Calculated properties

[DFT-r2SCAN] tetragonal Li2LaAcF8 (I-4): E_hull = 59 meV/atom, cohesive energy = 5.50 eV per atom, theoretical density = 5.18 g/cc, formation enthalpy with spin-orbit coupling = -4.025 eV per atom
[r2SCAN+U] monoclinic CaCoF5 (C2/m): electron effective mass perpendicular to the bc plane = 35 m₀
[HSE06 with spin–orbit coupling] monoclinic Cu2SiSe3 (Cc), conduction-band electrons: Seebeck coefficient S at T = 600 K and doping concentration 1e+18 cm⁻³ = -367 μV K⁻¹, Seebeck coefficient S at T = 600 K and doping concentration 1e+19 cm⁻³ = -186 μV K⁻¹, Seebeck coefficient S at T = 600 K and doping concentration 1e+20 cm⁻³ = -102 μV K⁻¹
[DFT-r2SCAN] monoclinic titanium diarsenide (TiAs2) (C2/m): absorptive part of the interband relative permittivity at 0.5 eV = 67, absorptive part of the interband relative permittivity at 0.75 eV = 47, absorptive part of the interband relative permittivity at 1 eV = 30, absorptive part of the interband relative permittivity at 1.25 eV = 27, absorptive part of the interband relative permittivity at 1.5 eV = 26, absorptive part of the interband relative permittivity at 2 eV = 19
[BEEF-vdW] tetragonal CaNi2AlSi (I-4m2): volume = 16.2 Å^3/atom
[DFT-r2SCAN] Ca5Ir19P12 (P-62m): K0 = 218 GPa
[r2SCAN+rVV10] triclinic Cs2PbO2 (P-1): single-crystal elastic constant C44 = 8.2 GPa, single-crystal elastic constant C55 = 10.7 GPa, single-crystal elastic constant C66 = 10.1 GPa, single-crystal elastic constant C14 = 0.4 GPa, single-crystal elastic constant C15 = 2.0 GPa, single-crystal elastic constant C16 = 1.3 GPa
[r2SCAN+U] orthorhombic PbCrO(BO3) (Pnma): K/μ = 1.77, compressional wave velocity = 4.85 km/s, vt = 2.75 km/s, average sound speed v_avg = 3.06 km/s, Debye temperature θD = 396 K, minimal lattice thermal conductivity (k_min) = 1.1 W/m·K
[QSGW with the vertex] orthorhombic BaCuScTe3 (Cmcm): quasiparticle band gap from QSGW including vertex corrections = 1.18 eV, minimum direct band gap from QSGW with vertex corrections = 1.51 eV
[DFT-r2SCAN] rhombohedral Ti2Fe3Ge2 (R3m): abs. cross section per particle volume (small sphere in water, 400–700 nm) = 9.5 μm²/μm³, abs. cross section per particle volume (small sphere in water, 700–1350 nm) = 4.0 μm²/μm³
[DFT-r2SCAN] amorphous Si74Zr18B8 oxide (remark: a learned potential made the glass): static dielectric constant = 5.211
[r2SCAN+rVV10 shifted to the HSE06 gap] monoclinic CsCuPSe3 (P2_1/c): n(0) = 2.37, high-frequency relative permittivity = 5.63, real part of the complex refractive index at 589 nm = 2.55, birefringence Δn at long wavelengths = 0.249, birefringence (λ = 589 nm) = 0.295, photon energy at which the direct absorption coefficient reaches 1 μm⁻¹ = 2.71 eV
[r2SCAN+rVV10] triclinic NaClO4·2H2O (P-1): K/μ = 3.42, compressional wave velocity = 3.61 km/s, vt = 1.65 km/s, average sound speed v_avg = 1.86 km/s, Debye temperature θD = 252 K, minimal lattice thermal conductivity (k_min) = 0.79 W/m·K
[DFT-r2SCAN] orthorhombic Y3Au4Zn2 (Amm2): PDOS(EF) of yttrium 4d orbitals per eV per atom of Y = 0.98, PDOS(EF) of gold 5d orbitals per eV per atom of Au = 0.060, PDOS(EF) of zinc 3d orbitals per eV per atom of Zn = 0.007
[DFT-r2SCAN] tetragonal V4Pd5Cu (P4/m): largest atomic magnetic moment = 2.00 Bohr magnetons, volume magnetization μ0M = 0.00 T, magnitude of the spin polarization at the Fermi level = 0.00 %, energy advantage of parallel spin alignment over the best alternative arrangement = -118 meV per magnetic atom
[DFT-r2SCAN] Ga4AsP3 (P-43m), at 600 K: cubic anharmonicity of the forces at classical thermal amplitudes as a percentage of the harmonic term = 22, four-phonon share of heat-carrying phonon scattering in per cent = 17, percentage of lattice thermal conductivity from wave-like tunnelling = 1